formula, symmetry, case, theory, remark, result, expt.
trigonal Zr3RuZn2, #164, -, r²SCAN, -, E_hull 54 meV atom⁻¹; E_coh 4.79 eV atom⁻¹; DOS at EF 0.39 per eV per atom; γ_bare 5.52 mJ/(mol K²); crystal density 7.76 g/cc, -
Ba4Mo2SO7, C2/m, -, PBEsol+DMFT, -, electronic specific heat coefficient 39.17 mJ/(mol K²), -
monoclinic Fe8Co2Rh, #12, -, r²SCAN, -, E_hull 24 meV atom⁻¹; E_coh 4.88 eV atom⁻¹; DOS at EF 0.34 per eV per atom; γ_bare 8.8 mJ/(mol K²); crystal density 8.48 g/cc, -
BaAg2O4, I41/a, -, r²SCAN, -, phonon entropy at 50 K 16.1 J/(mol K); phonon entropy at 100 K 51.8 J/(mol K); phonon entropy at 200 K 116.2 J/(mol K); phonon entropy at 298 K 168.0 J/(mol K); phonon entropy at 600 K 276.5 J/(mol K); phonon entropy at 1000 K 362.6 J/(mol K), -
orthorhombic Rb7BiO2, #65, -, r²SCAN+rVV10, -, E_hull 54 meV atom⁻¹; E_coh 2.22 eV atom⁻¹; DOS at EF 0.03 per eV per atom; γ_bare 0.8 mJ/(mol K²); crystal density 3.90 g/cc; formation energy with SOC -0.813 eV atom⁻¹, -
CsV3Br12, R3c, -, r²SCAN+U+rVV10, -, E_hull 136 meV atom⁻¹; DOS at EF 0.69 per eV per atom; γ_bare 26.1 mJ/(mol K²); crystal density 2.92 g/cc, -
orthorhombic TbReCo, #63, -, "r²SCAN, quasi-harmonic to first order, at constant pressure, with the electrons' part, if any", -, constant-pressure heat capacity Cp at 300 K computed with the r2SCAN functional 74.1 J/(mol K), -
KNa8In4, I4/mmm, -, "r²SCAN, harmonic, at constant volume", -, harmonic heat capacity CV at 298 K (r2SCAN) 317 J/(mol K), -
Cr3VCN, Imm2, -, PBEsol+DMFT, -, electronic specific heat coefficient 16.602 mJ/(mol K²), -
ZrVSe4, P2/m, -, PBEsol+DMFT, -, electronic specific heat coefficient 29.922 mJ/(mol K²), -
tetragonal Hf2NiPd3, #99, -, r²SCAN, -, E_hull 66 meV atom⁻¹; E_coh 5.63 eV atom⁻¹; DOS at EF 0.64 per eV per atom; γ_bare 9.06 mJ/(mol K²); crystal density 12.6 g/cc; formation energy with SOC -0.691 eV atom⁻¹, -
orthorhombic ScPtAl, #62, -, "r²SCAN, harmonic, at constant volume", -, harmonic heat capacity CV at 298 K (r2SCAN) 69.0 J/(mol K), -
fcc Co, -, "(111)-oriented surface, 6.0 Å film", PBEsol+DMFT, -, electronic specific heat coefficient 15.72 mJ/(mol K²), -
melt-quenched amorphous lanthanum aluminum titanium niobium oxide (La0.59Al0.22Ti0.11Nb0.08O1.635), -, -, r²SCAN+rVV10, a learned potential made the glass, vibrational contribution to the entropy at 300 K 2.65 k_B per atom; zero-point energy 63.5 meV atom⁻¹, -
monoclinic CaLa6Zn2, #12, -, r²SCAN, -, E_hull 12 meV atom⁻¹; E_coh 3.33 eV atom⁻¹; DOS at EF 0.90 per eV per atom; γ_bare 18.99 mJ/(mol K²); crystal density 5.66 g/cc, -
monoclinic Mg7Bi5, #12, -, r²SCAN+rVV10, -, E_hull 85 meV atom⁻¹; E_coh 2.34 eV atom⁻¹; DOS at EF 0.13 per eV per atom; γ_bare 3.7 mJ/(mol K²); crystal density 5.97 g/cc; formation energy with SOC -0.200 eV atom⁻¹, -
cubic AlN, #225, -, GGA-PBEsol, -, average linear thermal expansion coefficient at 300 K 6.933 ppm/°C; Gruneisen gamma at 300 K 1.692; Cp at 300 K 32.60 J/(mol K); standard entropy at 298.15 K 20.74 J/(mol K), "AlN (P63mc): heat capacity 30.2 J/(mol K) (300 K, tabulated as constant-volume specific heat); AlN (hexagonal, P63mc): linear thermal expansion coefficient 4.8 10⁻⁶/K (293 to 773 K), standard entropy 20 J/(mol K) (298.15 K)"
tetragonal LaMnNP, #129, "+3% biaxial strain in the (001) plane, other dimensions held", PBEsol+DMFT, -, electronic specific heat coefficient 16.960 mJ/(mol K²), -
tetragonal TiIr2Ga, #139, -, PBEsol+DMFT, -, electronic specific heat coefficient 2.420 mJ/(mol K²), -
CaFe2SiP, I4mm, -, PBEsol+DMFT, -, electronic specific heat coefficient 13.740 mJ/(mol K²), -
NiAu2ZrO4, Pm, -, "PET-OMat, harmonic, on a structure that the potential relaxed and DFT didn't", -, "ω_upper/ω_lower of the lowest phonon gap (MLIP, 1 if none) 1; ZPE (MLIP) 52.9 meV atom⁻¹; MLIP vibrational entropy S_vib at 298 K 210.4 J/(mol K)", -
tetragonal ZnH2Cl2, #131, -, r²SCAN+rVV10, At 298 K the displacement of H is too large for harmonic theory to hold, phonon entropy at 50 K 19.0 J/(mol K); phonon entropy at 100 K 51.5 J/(mol K); phonon entropy at 200 K 109.5 J/(mol K); phonon entropy at 298 K 150.5 J/(mol K); phonon entropy at 600 K 228.5 J/(mol K); phonon entropy at 1000 K 287.0 J/(mol K), -
rhombohedral BaPt2Cu, #160, -, r²SCAN, -, E_hull 101 meV atom⁻¹; E_coh 4.88 eV atom⁻¹; DOS at EF 0.72 per eV per atom; γ_bare 6.76 mJ/(mol K²); crystal density 10.49 g/cc; formation energy with SOC -0.539 eV atom⁻¹, -
NbMnP2, Pnma, -, r²SCAN, -, E_hull 42 meV atom⁻¹; E_coh 4.90 eV atom⁻¹; DOS at EF 0.29 per eV per atom; γ_bare 2.76 mJ/(mol K²); crystal density 5.94 g/cc, -